## TiNb$_3$CN$_2$ (Immm)
HSE03 results
volume of the conventional unit cell (Z = 2): 164.3 Å³
volume per atom: 11.74 Å³